Q: What does optPBE-vdW give for NbV$_{4}$Rh$_{5}$ [P4/mmm] (+1.2% [100] uniaxial strain)?
A: The density of states within about 0.2 eV of the Fermi energy is 1.112 states/eV per atom.

Q: What does HSE06 give for interstitial Mo in Sc6MoO12 [R-3]?
A: The (5+/6+) thermodynamic transition level above the valence band edge is 1.84 eV, the (5+/6+) thermodynamic transition level below the conduction band edge is 1.95 eV, the (4+/5+) thermodynamic transition level above the valence band edge is 2.22 eV, the (4+/5+) thermodynamic transition level below the conduction band edge is 1.58 eV, the (3+/4+) thermodynamic transition level above the valence band edge is 2.51 eV and the (3+/4+) thermodynamic transition level below the conduction band edge is 1.29 eV.

Q: What does r2SCAN+rVV10 give for C$_{12}$H$_{11}$BrN$_{2}$O$_{2}$S [P$\bar{1}$]?
A: The formation energy is -0.22 eV atom⁻¹.

Task: estimate the rVV10 result for Co4PtNi15 [P4/mmm].
Answer: density of states within about 0.4 eV of the Fermi energy 1.399 states/eV per atom, degree of spin polarisation around E$_{F}$ -65.71 % and maximum local spin moment 1.692 Bohr magnetons

Task: estimate the r2SCAN+rVV10 shifted to the HSE06 gap result for K3Ce2PrS6 [C2/m] (remark: 4f levels left out).
Answer: direct optical absorption onset E$_{onset}$ at 1 μm⁻¹ 2.96 eV, calculated E$_{onset}$ − E$_{g}$ 0.07 eV, direct optical absorption onset E$_{onset}$ at 10 μm⁻¹ 5.36 eV, absorption coefficient at 589 nm from direct transitions 0.00 per μm and ideal solar cell efficiency for a 0.5 μm thick absorber with direct absorption only 4.3 %

Q: What does r²SCAN give for Ba$_{2}$CrPaS$_{6}$ [P2$_{1}$/c]?
A: The incompressibility is 72 GPa.

Q: What does r2SCAN+D3(BJ) give for KAlTe$_{2}$ [C2/c]?
A: The lowest Γ-point phonon frequency excluding acoustic modes (imaginary reported as negative) is 12.45 cm-1, the average high-frequency dielectric constant is 4.843 and the static refractive index n(0) averaged over directions is 2.201.

Task: estimate the r²SCAN result for potassium closo-dodecaborate [Fm$\bar{3}$].
Answer: ratio of bulk to shear moduli (K/G) 2.24, speed of sound (longitudinal) 4.11 km/s, shear-wave speed c$_{s}$ 2.17 km/s, mean sound velocity v$_{m}$ 2.43 km/s, Debye temp. 322 K and amorphous limit of the lattice thermal conductivity 0.93 W/m-K

Task: estimate the r²SCAN result for Heusler Ru$_{2}$TiGa [Fm$\bar{3}$m].
Answer: modulus of rigidity (G) 98.6 GPa, modulus of elasticity 259 GPa, Poisson coefficient 0.31, D$_{calc}$ 9.54 g/cm³, incompressibility K 232 GPa and Ranganathan–Ostoja-Starzewski anisotropy index 0.11

Task: estimate the r2SCAN+rVV10 result for C14H10BrNO2 [Cc].
Answer: effective mass of electrons at an angle of 5° to the normal of the (100) plane 6.0 m₀ and electron effective mass m$_{e}$* at 5° from c 30 m₀

Q: What does r2SCAN+DMFT at 600 K with a fixed double counting give for manganese monogermanide [P2$_{1}$3] (double counting: fixed, bands: r2scan, kelvin: 600)?
A: The relative DMFT spectral weight of the magnetic ions at the poorer gap edge (taken as 0 for no gap or a gap set by a wide band) is 0.00 %.

Task: estimate the r²SCAN result for Nb$_{2}$IrZn [Pmmm] (remark: metallic, and in good metals electrons carry most of the heat).
Answer: ratio of bulk to shear moduli (K/G) 2.40, speed of sound (longitudinal) 5.28 km/s, shear-wave speed c$_{s}$ 2.73 km/s, mean sound velocity v$_{m}$ 3.06 km/s, Debye temp. 363 K and amorphous limit of the lattice thermal conductivity 0.95 W/m-K